Task: estimate the r2SCAN meta-GGA result for PdCd$_{2}$F$_{8}$ [C2/m].
Answer: energy spacing of the two uppermost valence bands 0.02 eV

Task: estimate the r2SCAN+rVV10 result for C$_{10}$H$_{15}$NO [P2$_{1}$].
Answer: elastic constant C$_{44}$ 10.5 GPa, elastic constant C$_{55}$ 9.0 GPa, elastic constant C$_{66}$ 11.6 GPa, elastic constant C$_{15}$ -2.9 GPa, elastic constant C$_{25}$ -3.2 GPa and elastic constant C$_{35}$ -5.1 GPa

Q: What does r2SCAN+U give for Co$_{7}$K$_{5}$O$_{12}$ [P1]?
A: The net spin moment is 0.08 μ_B/atom.

Q: What does PET-OMAD-S (machine-learned potential) give for CGeSi$_{4}$ [Imm2]?
A: The K$_{0}$ is 109 GPa.